Computed values

| Crystal | Space group | Case | Method | Result |
|---|---|---|---|---|
| MnTi₂O₄ | I4₁/a | (101) surface plane, terminated by a half layer of Ti over Mn | r2SCAN+U | outward displacement of the outermost Ti atoms relative to the slab centre -0.15 Å |
| EuUI₆ | C2/c | (110) surface plane, terminated by I over Eu | r2SCAN+rVV10 | outward displacement of the outermost I atoms relative to the slab centre 0.12 Å |
| Pd5SbAs | P4/mmm | (001) surface, ending in half a plane of As over 2 Pd | r2SCAN | outward displacement of the outermost As atoms relative to the slab centre -0.26 Å |
| Ti₄AlBi₂ | I4/mcm | (100) surface plane, terminated by Ti over Bi | r2SCAN | outward displacement of the outermost Ti atoms relative to the slab centre -0.12 Å |
| Ba₂RhN₂ | I4/mmm | (001) surface plane, terminated by BaN over Rh | r2SCAN | outward displacement of the outermost N atoms relative to the slab centre -0.01 Å; outward displacement of the outermost Ba atoms relative to the slab centre 0.07 Å |
| In₃Se₂S₂ | C2/m | (100) surface plane, terminated by S over In | r2SCAN+rVV10 | outward displacement of the outermost S atoms relative to the slab centre 0.00 Å |
| BiIn₂S₄ | Imma | (011) surface plane, terminated by a half layer of Bi over In | r2SCAN+rVV10 | outward displacement of the outermost Bi atoms relative to the slab centre -0.37 Å |
| chalcopyrite CdSiAs2 | I-42d | (110) surface, ending in As over CdSi | r2SCAN | outward displacement of the outermost As atoms relative to the slab centre 0.36 Å |
| K₃Ta₂S₁₁ | C2/c | (100) surface plane, terminated by K over S and S | r2SCAN+rVV10 | outward displacement of the outermost K atoms relative to the slab centre -0.16 Å |
| 1:2 ordered perovskite Ba₃MgTa₂O₉ | - | (011̄2) surface plane, terminated by a half layer of O over BaTaO | r2SCAN | outward displacement of the outermost O atoms relative to the slab centre 0.38 Å |
| Hf₃B₄ | Immm | (001) surface plane, terminated by Hf over B | r2SCAN | outward displacement of the outermost Hf atoms relative to the slab centre -0.07 Å |
| PdSeO₃ | P2₁/m | (100) surface plane, terminated by Se over 3 O | r2SCAN+rVV10 | outward displacement of the outermost Se atoms relative to the slab centre 0.32 Å |
| HoAl3 | Pm-3m | (111) surface, ending in HoAl3 over HoAl3 | r2SCAN | outward displacement of the outermost Ho atoms relative to the slab centre 0.01 Å; outward displacement of the outermost Al atoms relative to the slab centre 0.08 Å |
| C₁₀H₁₀Cl₄MnN₂ | C2/c | (201̄) surface plane, terminated by H over CH | r2SCAN+rVV10 | outward displacement of the outermost H atoms relative to the slab centre 0.28 Å |
| Ba2Bi | I4/mmm | (001) surface, ending in Ba over Bi | r2SCAN+rVV10 | outward displacement of the outermost Ba atoms relative to the slab centre -0.06 Å |
| Tl₂Pb(SeO₄)₂ | R3̄m | (101̄1) surface plane, terminated by a half layer of Pb over Tl | r2SCAN+rVV10 | outward displacement of the outermost Pb atoms relative to the slab centre -0.56 Å |
| monoclinic HfMo₂O₈ | C2/c | (001) surface plane, terminated by O over O and O | r2SCAN | outward displacement of the outermost O atoms relative to the slab centre 0.06 Å |